[TASK] Ti2TaSiC4 in P3m1, Ge-on-C substitution (next to 3 Si and 1 Ta), 1 of 16 replaced: D(E) averaged from about 0.4 eV below to about 0.4 eV above E_F = 0.203 states/eV per atom